Calculated properties

Calculations on TiCu (P-6m2) with PET-OMat-S (machine-learned potential) yield a unit cell volume of 28.73 Å³, a number of atoms in the cell of 2 and a volume per atom of 14.37 Å³.
With PET-OMAD-S+D3(BJ) (machine-learned potential), we obtain for MgCd4Te5 (I-4) a volume of the unit cell (20 atoms) of 655.6 Å³ and a volume per atom of 32.78 Å³.
Calculations on AgAlSeS (I212121) with PBE yield a unit cell volume (16 atoms) of 374.4 Å³.
With r2SCAN+rVV10, we obtain for RbHgI3 (P4/mmm) a conventional cell volume (5 atoms) of 195.5 Å³.
Calculations on zinc-blende mercury selenide (F-43m) with r2SCAN yield a volume of the conventional unit cell (8 atoms) of 237.5 Å³ and a volume per atom of 29.69 Å³.
Calculations on B4P2AsSb (P-4m2) with r2SCAN yield a unit cell volume (Z = 1) of 108.9 Å³.
Calculations on NaSrAgC4 (I4mm) with r2SCAN yield a unit cell volume (Z = 2) of 282.2 Å³.
Calculations on Hf5C4Se (R-3m) with r2SCAN yield a volume of the unit cell (hexagonal axes, 30 atoms) of 417.2 Å³.
With rev-vdW-DF2, we obtain for VMoSeTe3 (P3m1) a volume of the unit cell (Z = 1) of 143.6 Å³ and a volume per atom of 23.94 Å³.
With r2SCAN+D3(BJ), we obtain for tungsten thiotetrachloride (P-1) a cell volume of 311.3 Å³ and a number of formula units Z of 2.
With r2SCAN, we obtain for SiB4P3 (P-43m) a volume of the unit cell of 95.28 Å³ and a number of atoms in the cell of 8.
With GFN1-xTB (tight binding), we obtain for Ti5C2N3 (I4/mmm) a conventional cell volume of 189.1 Å³ and a number of formula units Z of 2.